DFT results

Formula & Space group & Functional & Result \\
\hline
TiVN2 & Pmm2 & GFN1-xTB (tight binding) & unit cell volume (Z = 1) 34.76 Å³ \\
K4Li2AlGaP4 & I222 & r2SCAN & unit cell volume (24 atoms) 552.5 Å³ \\
K$_{2}$Li$_{2}$PbO$_{4}$ & C2/m & LDA & unit cell volume 233.4 Å³; number of atoms in the cell 18 \\
Ba$_{3}$NbAs$_{4}$ & Pnma & r²SCAN+rVV10 & unit cell volume 997.1 Å³; number of formula units Z 4 \\
HfGe2 & Cmcm & PET-OMat-S (machine-learned potential) & unit cell volume 217.2 Å³; number of formula units Z 4 \\
Cu$_{3}$TaSe$_{2}$STe & Cm & optB88-vdW & unit cell volume (Z = 2) 379.1 Å³ \\
Lu2Se3 & P-3m1 & HSE06 & unit cell volume 148.2 Å³; number of atoms in the cell 5 \\
Ti$_{2}$Mn$_{2}$FeSb & P$\bar{3}$m1 & r2SCAN & unit cell volume (Z = 1) 90.72 Å³ \\
cubic perovskite CsCdF3 & Pm-3m & PET-OMAD-S (machine-learned potential) & unit cell volume 88.98 Å³; number of atoms in the cell 5 \\
LiNbO3-type PbNiO$_{3}$ & - & r²SCAN+U & unit cell volume (hexagonal axes) 355.2 Å³; number of formula units Z 6 \\
BaSrTe$_{2}$ & R3m & r²SCAN+D4 & unit cell volume (hexagonal axes) 484.8 Å³; number of formula units Z 3; volume per atom 40.40 Å³ \\
Kr & Fm-3m & r²SCAN+D3(BJ) & unit cell volume (4 atoms) 185.3 Å³; volume per atom 46.33 Å³ \\
Ag$_{2}$CrO$_{2}$ & P$\bar{3}$m1 & r²SCAN+rVV10 & unit cell volume 64.25 Å³; number of atoms in the cell 5; volume per atom 12.85 Å³ \\
Ge3SbGaTe6 & R3m & LDA & unit cell volume (hexagonal axes) 890.4 Å³; number of formula units Z 3; volume per atom 26.98 Å³ \\
BiTeI & Pnma & r²SCAN+rVV10 & unit cell volume (12 atoms) 453.4 Å³ \\
Ni$_{7}$PtAl$_{4}$ & Pm & PET-OMat-S (machine-learned potential) & unit cell volume 143.9 Å³; number of formula units Z 1 \\
PtV$_{2}$S$_{6}$ & C2/m & r²SCAN+rVV10 & unit cell volume (18 atoms) 324.2 Å³ \\
Ni3Bi & I4/mmm & r2SCAN & unit cell volume 108.4 Å³; number of formula units Z 2 \\
Au$_{2}$InGa$_{2}$ & P6$_{3}$/mmc & r2SCAN & unit cell volume 201.6 Å³; number of formula units Z 2 \\
Li2CdMg & F-43m & PBEsol & unit cell volume 300.3 Å³; number of formula units Z 4 \\
C12H12I3N2Sb & P-1 & r²SCAN+rVV10 & unit cell volume (60 atoms) 850.8 Å³; volume per atom 14.18 Å³ \\
NbW & Pm$\bar{3}$m & SevenNet-0 (machine-learned potential) & unit cell volume 34.12 Å³; number of atoms in the cell 2; volume per atom 17.06 Å³ \\
ordered W$_{0.5}$Mo$_{0.5}$S$_{2}$ & Amm2 & rev-vdW-DF2 & unit cell volume 647.3 Å³; number of atoms in the cell 36 \\
ZrGa2Ge & P4/mmm & MS-B86bl & unit cell volume (4 atoms) 69.99 Å³; volume per atom 17.50 Å³ \\